DFT results

With HSE06, we obtain for a cotunnite-type CaF₂(100) slab (top layer F, then F and 2 Ca, from the bulk band edges) an E_vac − E_CBM of -0.22 eV.

With r2SCAN with HSE06 band edges, we obtain for a silver interstitial (Agᵢ) in delafossite AgScO₂ a 0–0 transition energy for hole capture starting from charge state 0 of 2.68 eV, a Franck-Condon shift dFC for capture of a hole by a center of charge 0 of 0.41 eV, an average vibrational quantum for hole capture by a center of charge 0 of 46 meV, a PL peak position for radiative hole capture by the 0 charge state of 2.26 eV and a FWHM at 300 K of the luminescence from hole capture by a centre of charge 0 of 0.38 eV.

With r²SCAN, we obtain for aluminum substituting for ruthenium (Al_Ru) (site 1 of 2) in nine-layer rhombohedral BaRuO₃ (1 in 6) a density of states within about 0.4 eV of the Fermi energy of 0.567 states/eV per atom.

With r²SCAN, we obtain for tetragonal nickel gallium arsenide Ni₅GaAs (P4/mmm, no. 123) a B0 of 190 GPa.

With r²SCAN, we obtain for the (001) surface of TaP (I41md) (ending in P over Ta) a vacuum work function of 5.62 eV.

With optB88-vdW, we obtain for tetragonal cerium ruthenium silicide CeRu₂Si₂ (I4/mmm, no. 139) a μ_spin(Ce) of 0.00 μB.

Calculations on crystalline AuTa on amorphous ZrO2 with 7 O/nm² between them with r2SCAN with HSE06 band edges (remark: a learned potential made the glass; doubtful) yield a p-SBH of 3.498 eV.

Calculations on monoclinic cerium vanadium tungsten nitride Ce₂VWN₆ (P2₁/c, no. 14) with r²SCAN yield an imaginary part of the interband dielectric function at 0.5 eV of 17, an imaginary part of the interband dielectric function at 0.75 eV of 14, an imaginary part of the interband dielectric function at 1 eV of 12, an imaginary part of the interband dielectric function at 1.25 eV of 12, an imaginary part of the interband dielectric function at 1.5 eV of 16 and an imaginary part of the interband dielectric function at 2 eV of 17.

With r2SCAN+rVV10, we obtain for the P4̄m2 InGaAs₂(100) [zincblende (110)]/P4̄m2 AlGaAs₂(100) [zincblende (110)] interface (remark: not checked against measurements) a valence-band edge of the film above that of the substrate of 0.39 eV and a conduction-band edge of the film above that of the substrate of -0.74 eV.

Calculations on monoclinic Y₄Pd₅Pt intermetallic (C2/m, no. 12) with r²SCAN yield an Y-4d N(EF) per eV per Y atom of 0.60, a Pd-4d N(EF) per eV per Pd atom of 0.11 and a Pt-5d N(EF) per eV per Pt atom of 0.17.

Calculations on Fe2ICl6 (C2/c) with r2SCAN+U+rVV10 yield a DOS at EF with SOC of 0.14 per eV per atom.

With HSE06, we obtain for holes trapped by the film itself in a-TeO₂ (mean over sites) (remark: this method missed its lab check; a learned potential made the glass; often inside a band) a vertical (Franck–Condon) +1 → +2 transition level above the VBM of -0.16 eV and an E_CBM − ε_vert(+1→+2) of 4.08 eV.

With HSE06, we obtain for Tl2NbSCl5 (I4mm) a mass density of 4.591 g/cc, an average nearest-neighbor distance of 2.613 Å, a lattice parameter along the a axis of 6.949 Å, a cell length c of 10.65 Å and a mean Nb-site bond distance (CN = 6) of 2.396 Å.

With r²SCAN, we obtain for cubic ScNbAl₄ intermetallic (F4̄3m, no. 216) a DOS at the Fermi level of 0.065 per eV per atom.

With r2SCAN+rVV10, we obtain for trigonal As1 Ga1 S1 Si1 (P3m1, no. 156) (at 600 K) a median mean free path Λ of thermal energy carriers of 54 nm, a median phonon group velocity (heat-carrying modes) of 2.6 km s⁻¹ and a median heat-carrier lifetime of 18 ps.

Calculations on tetragonal F5 Fr2 Nb1 O1 (I4mm, no. 107) (-3% uniaxial strain along [100]) with GGA-PBEsol yield a lowest zone-center optical phonon frequency (negative if imaginary) of 11.65 1/cm, an average high-frequency dielectric constant of 2.364 and a direction-averaged n(0) of 1.537.